Computed values

| Formula | Space group | Method | Remark | Result |
|---|---|---|---|---|
| HgMgTe2 | #123 | r2SCAN meta-GGA | - | unit-cell volume 110.1 Å³; number of formula units Z 1 |
| BHS | #11 | r2SCAN+D3(BJ) | - | unit cell volume 78.48 Å³; number of formula units Z 2; volume per atom 13.08 Å³ |
| CdCl6Ge2 | #12 | rVV10 | - | cell volume V (18 atoms) 459.1 Å³; volume per atom 25.50 Å³ |
| GeO4Si3Sr12 | #6 | MACE-MPA-0 (machine-learned potential) | - | volume of the conventional unit cell (20 atoms) 513.7 Å³; volume per atom 25.69 Å³ |
| CClF3 | #36 | HSE06+D3 | doubtful: two programs disagree under rev-vdW-DF2 | unit-cell volume 337.8 Å³; number of atoms in the cell 20; volume per atom 16.89 Å³ |
| PW | #186 | PET-MAD-S 1.6 (machine-learned potential) | - | volume of the conventional unit cell (4 atoms) 64.88 Å³; volume per atom 16.22 Å³ |
| La2Ir3NiAs4 | P-4m2 | DFT (PBEsol) | - | unit cell volume 181.4 Å³; number of formula units Z 1; volume per atom 18.14 Å³ |
| Mg7RuY3 | #194 | r2SCAN meta-GGA | - | unit cell volume (22 atoms) 545.6 Å³ |
| CdTe | - | bond-order (force field) | - | unit cell volume 272.7 Å³; number of atoms in the cell 8; volume per atom 34.09 Å³ |
| Ru2ScZr | #123 | PET-OMAD-S (machine-learned potential) | - | conventional cell volume (4 atoms) 65.10 Å³ |
| Cu2InSb2 | P-3m1 | r2SCAN+SOC | - | cell volume 110.8 Å³; number of atoms in the cell 5 |
| Mn2Nb | #194 | DFT-LDA | - | unit cell volume 148.9 Å³; number of atoms in the cell 12 |
| antifluorite Mg2Pb | - | DFT (PBEsol) | - | conventional cell volume 318.8 Å³; number of atoms in the cell 12; volume per atom 26.57 Å³ |
| AlC4Nb2Ti | #12 | DFT (PBEsol) | - | conventional cell volume (Z = 2) 166.3 Å³; volume per atom 10.39 Å³ |
| KNO3 | #167 | r2SCAN+rVV10 | - | volume of the unit cell (hexagonal axes) 492.6 Å³; number of formula units Z 6 |
| NdPtSn | #62 | r2SCAN meta-GGA | - | unit-cell volume (Z = 4) 278.4 Å³ |
| hcp Sn | - | DFT (PBEsol) | - | unit cell volume 52.19 Å³; number of atoms in the cell 2 |
| Ba2SrCdS4 | P2/m | r2SCAN meta-GGA | - | unit cell volume (8 atoms) 225.9 Å³ |
| FeSi | Pm-3m | TPSS | - | unit cell volume 20.44 Å³; number of formula units Z 1; volume per atom 10.22 Å³ |
| GaLiPdTi | #216 | r2SCAN meta-GGA | - | unit cell volume (Z = 4) 226.5 Å³ |
| AlGaZn4 | #47 | r2SCAN meta-GGA | - | unit cell volume 91.08 Å³; number of formula units Z 1 |
| InPd2Ti2 | #127 | DFT (PBEsol) | - | unit-cell volume (10 atoms) 165.6 Å³; volume per atom 16.56 Å³ |
| Hf3P4 | #166 | DFT (PBEsol) | - | cell volume (hexagonal axes) 361.3 Å³; number of formula units Z 3 |
| C5Mo2Si2W | #160 | r2SCAN meta-GGA | - | conventional cell volume (hexagonal axes) 354.6 Å³; number of formula units Z 3; volume per atom 11.82 Å³ |
| As2IrMg | #160 | PET-OMat-S (machine-learned potential) | - | volume of the unit cell (hexagonal axes) 287.1 Å³; number of formula units Z 3; volume per atom 23.92 Å³ |
| Al2N7Sc2Y3 | #166 | r2SCAN meta-GGA | - | unit cell volume (hexagonal axes) 498.4 Å³; number of atoms in the cell 42 |
| BaI4O12Pd | #1 | LAK | - | volume of the conventional unit cell (18 atoms) 314.6 Å³ |
| BaCu2Sb2 | P4/nmm | DFT (PBEsol) | - | unit cell volume (Z = 2) 226.9 Å³ |
| Na4NpO5 | I4/m | r2SCAN+U | - | unit-cell volume 257.4 Å³; number of formula units Z 2 |
| ZrMn6AlIn5 | P-6m2 | DFT (PBEsol) | - | unit cell volume (13 atoms) 213.2 Å³; volume per atom 16.40 Å³ |
| Cl6CsOs | #148 | HSE06 hybrid DFT | - | unit cell volume (hexagonal axes, Z = 3) 759.1 Å³; volume per atom 31.63 Å³ |
| Al3O6V | #146 | PET-OMat-S+D3(BJ) (machine-learned potential) | - | cell volume (hexagonal axes, Z = 3) 272.3 Å³; volume per atom 9.076 Å³ |